compound	symmetry	functional	formation enthalpy [eV/atom]	experimental value
yttrium tetraboride (YB4)	P4/mbm	r²SCAN	-0.7	formation enthalpy -261.7 kJ/mol (UB4 type, 298 K, reaction calorimetry with Pt)
L21 LuCu2In	-	LDA	-0.3	-
Sc4GaC2S	P-6m2	r²SCAN	-1.1	-
MgTa2S4	Pnnm	SOGGA	-1.3	-